Computed values

HfPt3 (Pm-3m), keeping the TiPt3 lattice
functional: GGA-PBEsol
resistivity ρ at 300 K: 5.6 μΩ·cm

Tl3NpSe3 (P21/m)
functional: HSE06
calculated bandgap: 0.91 eV

CaLa2S2F4 (I4/mmm)
functional: r²SCAN
average volume per atom: 17.2 Å^3/atom

MgNbPt2 (P4/mmm)
functional: GGA-PBEsol
average volume per atom: 15.6 Å^3/atom

Cr2FeAl (Immm)
functional: GGA-PBEsol
average volume per atom: 11.3 Å^3/atom

BaInGeF (P4/nmm), 300 K
functional: r2SCAN+rVV10
ω at 50% κ_ph accumulation: 44 1/cm
ω at 90% κ_ph accumulation: 98 1/cm

C6H24F6N2O2Sn (C2/m)
functional: r2SCAN+rVV10
number of 5p electrons per tin atom in filled states: 0.7
centre of gravity of the occupied Sn 5p states with respect to the top of the valence band: -3.54 eV
number of 2p electrons per carbon atom in filled states: 3.2
centre of gravity of the occupied C 2p states with respect to the top of the valence band: -3.30 eV
number of 2p electrons per oxygen atom in filled states: 5.0
centre of gravity of the occupied O 2p states with respect to the top of the valence band: -2.28 eV

NiAl2GeO6 (R3)
functional: r2SCAN+U
formation enthalpy: -2.51 eV/atom